First-principles data

* CuMg4O5 (C2/m): r2SCAN+U bulk modulus B 164 GPa